Compound & Space group & Functional & Orbital-resolved DOS at E$_{F}$ for Yb 5d (eV⁻¹ per Yb atom) & Orbital-resolved DOS at E$_{F}$ for Yb 4f (eV⁻¹ per Yb atom) & Orbital-resolved DOS at E$_{F}$ for C 2p (eV⁻¹ per C atom) \\
\hline
hexagonal YbC$_{6}$ & P6$_{3}$/mmc & r2SCAN & 0.40 & 0.41 & 0.12 \\